## InAu₂Mg₃ (space group P4/mmm, no. 123)
SG4 results
volume of the conventional unit cell (6 atoms): 113.1 Å³

## HgCaSrAs₂ (space group Cmc2₁, no. 36)
r2SCAN results
volume of the conventional unit cell: 532.8 Å³
number of atoms in the cell: 20